Calculated properties

## AgIn5Se8 [P-42m], electrons
HSE06 with spin–orbit coupling results
(S²σ/τ)_max at T = 300 K: 1.5 ×10¹⁰ W/(m K² s)
(S²σ/τ)_max at T = 600 K: 4.1 ×10¹⁰ W/(m K² s)
(S²σ/τ)_max at T = 900 K: 7.3 ×10¹⁰ W/(m K² s)

## Y₃HfZr₂N₆ [C2/m]
r2SCAN results
4d orbital population per Y atom (occupied states): 1.6
EF-referenced center of mass of the occupied Y 4d partial DOS: -3.93 eV
5d orbital population per Hf atom (occupied states): 2.1
EF-referenced center of mass of the occupied Hf 5d partial DOS: -4.54 eV
4d orbital population per Zr atom (occupied states): 2.3
EF-referenced center of mass of the occupied Zr 4d partial DOS: -4.20 eV